r2SCAN+rVV10 gives Rb4Na2BiSb [P-6m2] a zz component of the Bi electric-field-gradient tensor in its principal axis system of 0.045 ×10²¹ V/m², a η_Q(Bi) of 0.00, an unsigned quadrupole coupling constant (QCC) of Bi of 0.456 MHz, a highest NQR transition frequency for Bi of 0.076 MHz, a zz component of the Sb electric-field-gradient tensor in its principal axis system of -1.33 ×10²¹ V/m² and a η_Q(Sb) of 0.00.

DFT-r2SCAN predicts that Y2NiZn2 [C2/m] has a zz component of the Ni electric-field-gradient tensor in its principal axis system of -3.17 ×10²¹ V/m², a η_Q(Ni) of 0.20, an unsigned quadrupole coupling constant (QCC) of Ni of 12.4 MHz and a highest NQR transition frequency for Ni of 6.26 MHz.

DFT-r2SCAN gives YScPd4Al2 [P-6m2] a zz component of the Y electric-field-gradient tensor in its principal axis system of -6.09 ×10²¹ V/m², a η_Q(Y) of 0.00, a zz component of the Sc electric-field-gradient tensor in its principal axis system of -2.61 ×10²¹ V/m², a η_Q(Sc) of 0.00, an unsigned quadrupole coupling constant (QCC) of Sc of 13.9 MHz and a highest NQR transition frequency for Sc of 2.97 MHz.

DFT-r2SCAN predicts that La2IrAl3 [R-3m] has a zz component of the La electric-field-gradient tensor in its principal axis system of 5.86 ×10²¹ V/m², a η_Q(La) of 0.00, an unsigned quadrupole coupling constant (QCC) of La of 29.2 MHz, a highest NQR transition frequency for La of 6.25 MHz, a zz component of the Al electric-field-gradient tensor in its principal axis system of 1.19 ×10²¹ V/m² and a η_Q(Al) of 0.58.

r2SCAN+rVV10 predicts that BiInS2 [C2/m] has a zz component of the Bi electric-field-gradient tensor in its principal axis system of 91.7 ×10²¹ V/m², a η_Q(Bi) of 0.19, an unsigned quadrupole coupling constant (QCC) of Bi of 936 MHz and a highest NQR transition frequency for Bi of 155 MHz.

DFT-r2SCAN gives La2Ni15Rh2 [R-3m] a zz component of the La electric-field-gradient tensor in its principal axis system of 3.53 ×10²¹ V/m², a η_Q(La) of 0.00, an unsigned quadrupole coupling constant (QCC) of La of 17.6 MHz, a highest NQR transition frequency for La of 3.76 MHz, a zz component of the Rh electric-field-gradient tensor in its principal axis system of 2.42 ×10²¹ V/m² and a η_Q(Rh) of 0.00.

DFT-r2SCAN gives LiY3GeS7 [P6_3] a zz component of the Li electric-field-gradient tensor in its principal axis system of 0.00 ×10²¹ V/m², a zz component of the Y electric-field-gradient tensor in its principal axis system of -6.03 ×10²¹ V/m², a η_Q(Y) of 0.30, a zz component of the Ge electric-field-gradient tensor in its principal axis system of -1.26 ×10²¹ V/m², a η_Q(Ge) of 0.00 and an unsigned quadrupole coupling constant (QCC) of Ge of 5.98 MHz.

DFT-r2SCAN predicts that Y2Pt6Ga [C2/m] has a zz component of the Y electric-field-gradient tensor in its principal axis system of 3.30 ×10²¹ V/m², a η_Q(Y) of 0.09, a zz component of the Ga electric-field-gradient tensor in its principal axis system of -8.46 ×10²¹ V/m², a η_Q(Ga) of 0.16, an unsigned quadrupole coupling constant (QCC) of Ga of 35.0 MHz and a highest NQR transition frequency for Ga of 17.6 MHz.

DFT-r2SCAN predicts that Ba2SbO4 [I4/mmm] has a zz component of the Ba electric-field-gradient tensor in its principal axis system of -6.63 ×10²¹ V/m², a η_Q(Ba) of 0.00, an unsigned quadrupole coupling constant (QCC) of Ba of 37.8 MHz, a highest NQR transition frequency for Ba of 18.9 MHz, a zz component of the Sb electric-field-gradient tensor in its principal axis system of -6.57 ×10²¹ V/m² and a η_Q(Sb) of 0.00.

DFT-r2SCAN gives TmPt2B [P6_222] a zz component of the B electric-field-gradient tensor in its principal axis system of 1.11 ×10²¹ V/m², an unsigned quadrupole coupling constant (QCC) of B of 1.09 MHz and a highest NQR transition frequency for B of 0.549 MHz.

DFT-r2SCAN gives CaLaRh4In2 [P-6m2] a zz component of the Ca electric-field-gradient tensor in its principal axis system of -3.41 ×10²¹ V/m², a η_Q(Ca) of 0.00, an unsigned quadrupole coupling constant (QCC) of Ca of 3.37 MHz, a highest NQR transition frequency for Ca of 0.722 MHz, a zz component of the La electric-field-gradient tensor in its principal axis system of -1.62 ×10²¹ V/m² and a η_Q(La) of 0.00.